Simulation summary

We ran LDA on trigonal KSi (space group #156) and found that its electronic DOS in a window of about ±0.2 eV centered on the Fermi energy is 0.353 states/eV per atom and its mean Fermi velocity ⟨vF⟩ is 3.543 10⁵ m/s.

When tetragonal Co3V2Zr (space group #123) is calculated with PBEsol+SOC, the electronic DOS in a window of about ±0.2 eV centered on the Fermi energy is 1.031 states/eV per atom, the maximum local spin moment is 1.139 Bohr magnetons and the maximum absolute m_orb over all atomic sites is 0.035 Bohr magnetons.

We ran vdW-DF2 on rhombohedral Ir4Ni (space group #166) and found that its electronic DOS in a window of about ±0.2 eV centered on the Fermi energy is 1.184 states/eV per atom.

We ran optB88-vdW on fluorite-type PtSn2 (+1.5% biaxial strain in (111), no Poisson relaxation) and found that its electronic DOS in a window of about ±0.2 eV centered on the Fermi energy is 0.394 states/eV per atom, its mean Fermi velocity ⟨vF⟩ is 8.731 10⁵ m/s, its strain energy Es is 6.280 meV per atom and its mean in-plane stress σ∥ (positive = tensile) is 2.737 GPa.

When tetragonal AlV8 (space group #139) is calculated with OFR2, the electronic DOS in a window of about ±0.2 eV centered on the Fermi energy is 1.348 states/eV per atom.

When monoclinic CoRuSb2 (space group #11) is calculated with r2SCAN, the electronic DOS in a window of about ±0.2 eV centered on the Fermi energy is 0.371 states/eV per atom.

When PtP2O2 (space group R-3m) (at 3 GPa) is calculated with r²SCAN+rVV10, the electronic DOS in a window of about ±0.2 eV centered on the Fermi energy is 0.197 states/eV per atom.

We ran r2SCAN on MoSi2-type PdTi2 ([001] axis strained uniaxially by +1.5%) and found that its electronic DOS in a window of about ±0.2 eV centered on the Fermi energy is 0.615 states/eV per atom, its mean Fermi velocity ⟨vF⟩ is 4.370 10⁵ m/s, its strain energy Es is 0.875 meV per atom and its longitudinal stress in uniaxial tension (+) or compression (−) is 1.085 GPa.

We ran optB86b-vdW+U+SOC on hexagonal Bi2FeY6 (space group #189) and found that its electronic DOS in a window of about ±0.2 eV centered on the Fermi energy is 1.024 states/eV per atom, its maximum local spin moment is 1.179 Bohr magnetons and its maximum absolute m_orb over all atomic sites is 0.049 Bohr magnetons.

When tetragonal Ag3Te2 (space group #99) is calculated with SCAN, the electronic DOS in a window of about ±0.2 eV centered on the Fermi energy is 0.459 states/eV per atom.

We ran r2SCAN on a (10-10)-oriented film of AlSr (~12 Å thick) and found that its electronic DOS in a window of about ±0.2 eV centered on the Fermi energy is 0.793 states/eV per atom.

When monoclinic As3Ga3InN (space group #6) is calculated with HSEsol, the electronic DOS in a window of about ±0.2 eV centered on the Fermi energy is 0.016 states/eV per atom.

When orthorhombic SiTi (space group #65) is calculated with SG4, the electronic DOS in a window of about ±0.2 eV centered on the Fermi energy is 0.538 states/eV per atom and the mean Fermi velocity ⟨vF⟩ is 4.353 10⁵ m/s.

When tetragonal Co2CuRu2 (space group #107) is calculated with MGGAC, the electronic DOS in a window of about ±0.2 eV centered on the Fermi energy is 0.923 states/eV per atom, the spin polarization around the Fermi energy is -15.31 % and the maximum local spin moment is 1.811 Bohr magnetons.

We ran r²SCAN+rVV10 on the (010) face of monoclinic Co2Ge3 (space group #15) (thickness t = 9.9 Å) and found that its electronic DOS in a window of about ±0.2 eV centered on the Fermi energy is 0.430 states/eV per atom.

We ran vdW-DF3-opt1 on tetragonal ordered Ta0.25Nb0.75 (space group #129) and found that its electronic DOS in a window of about ±0.2 eV centered on the Fermi energy is 1.484 states/eV per atom.

We ran TM on Mn3Mo (space group Immm) (-2.4% biaxial strain in the (001) plane) and found that its electronic DOS in a window of about ±0.2 eV centered on the Fermi energy is 1.147 states/eV per atom, its mean Fermi velocity ⟨vF⟩ is 2.646 10⁵ m/s, its spin polarization around the Fermi energy is 46.54 % and its maximum local spin moment is 1.718 Bohr magnetons.

We ran r²SCAN+SOC on orthorhombic SnV5 (space group #65) and found that its electronic DOS in a window of about ±0.2 eV centered on the Fermi energy is 0.863 states/eV per atom.

We ran HSE06 on monoclinic Ge3La3Ru2 (space group #12) ((010)-plane biaxial strain: +1%) and found that its electronic DOS in a window of about ±0.2 eV centered on the Fermi energy is 0.314 states/eV per atom, its strain energy Es is 2.005 meV per atom and its mean in-plane stress σ∥ (positive = tensile) is 1.349 GPa.

We ran BLYP on tetragonal Mo2NiRu (space group #123) and found that its electronic DOS in a window of about ±0.2 eV centered on the Fermi energy is 0.710 states/eV per atom and its mean Fermi velocity ⟨vF⟩ is 4.819 10⁵ m/s.

When orthorhombic InSnTi6 (space group #25) is calculated with PBEsol, the electronic DOS in a window of about ±0.2 eV centered on the Fermi energy is 1.013 states/eV per atom.

When the (100) face of tetragonal BaGaPt (space group #129) (thickness t = 6.9 Å) is calculated with HSE06, the electronic DOS in a window of about ±0.2 eV centered on the Fermi energy is 0.479 states/eV per atom.

When tetragonal InN2V7 (space group #123) is calculated with SOGGA (remark: doubtful), the electronic DOS in a window of about ±0.2 eV centered on the Fermi energy is 1.127 states/eV per atom.

We ran r²SCAN+D3(BJ) on trigonal S4Sn3Te2 (space group #156) (+2% biaxial strain in (0001), no Poisson relaxation) and found that its electronic DOS in a window of about ±0.2 eV centered on the Fermi energy is 0.192 states/eV per atom, its strain energy Es is 7.597 meV per atom and its mean in-plane stress σ∥ (positive = tensile) is 2.335 GPa.